Calculated properties

r²SCAN predicts that Al4In2PSb5 (Cm, #8) has a volume of the conventional unit cell (24 atoms) of 712.8 Å³.

r²SCAN gives Be5Ni6B (Cmmm, #65) a volume of the conventional unit cell of 204.0 Å³ and a number of atoms in the cell of 24.

PET-OMat-S (machine-learned potential) gives Al2CoRu (P4/mmm, #123) a volume of the conventional unit cell (4 atoms) of 50.62 Å³.

LDA gives GeSi7 (P-43m, #215) a volume of the conventional unit cell of 160.3 Å³ and a number of formula units Z of 1.

PBE+D3(BJ) predicts that Hg2SSe (R3m, #160) has a volume of the conventional unit cell (hexagonal axes) of 333.4 Å³, a number of formula units Z of 3 and a volume per atom of 27.78 Å³.

r²SCAN predicts that BeNaN (Cmce, #64) has a volume of the conventional unit cell (Z = 8) of 259.0 Å³.

GGA-PBEsol gives Rh3Al4 (R-3m) a volume of the conventional unit cell (hexagonal axes, 21 atoms) of 305.0 Å³.

r2SCAN+rVV10 gives TlLiPo (P4/nmm, #129) a volume of the conventional unit cell of 178.4 Å³ and a number of formula units Z of 2.

rSCAN predicts that h-ScN has a volume of the conventional unit cell of 53.71 Å³, a number of atoms in the cell of 4 and a volume per atom of 13.43 Å³.

r²SCAN predicts that Ta2BaO6 (Cmcm, #63) has a volume of the conventional unit cell (Z = 8) of 984.2 Å³.

SevenNet-0 (machine-learned potential) gives Cu5Ba6O15 (R32, #155) a volume of the conventional unit cell (hexagonal axes, Z = 3) of 1167 Å³ and a volume per atom of 14.96 Å³.

PET-MAD-S 1.6 (machine-learned potential) predicts that SbGa3N4 (Pm) has a volume of the conventional unit cell (8 atoms) of 103.1 Å³.

r²SCAN gives ReAgN2 (P-6m2, #187) a volume of the conventional unit cell of 46.96 Å³, a number of formula units Z of 1 and a volume per atom of 11.74 Å³.

r2SCAN+rVV10 predicts that RbSc2O3F (P21/m) has a volume of the conventional unit cell (14 atoms) of 229.2 Å³ and a volume per atom of 16.37 Å³.

r²SCAN predicts that Tl4LiBr3I2 (C2/m, #12) has a volume of the conventional unit cell (Z = 2) of 741.4 Å³.

r²SCAN gives Ga3Pd4Sc (R-3m, #166) a volume of the conventional unit cell (hexagonal axes, 24 atoms) of 366.2 Å³.